Computed values

compound; symmetry; functional; magnetic anisotropy energy [meV per magnetic atom]; spin magnetisation [T]
GaCoFe2N; P4/mmm, No. 123; r2SCAN + SOC; -0.067; 1.17